First-principles data

Within r²SCAN, Zn3P2 (trizinc diphosphide) (Ia-3, cubic) is found to have a volume of the conventional unit cell of 1461 Å³ and a number of atoms in the cell of 80.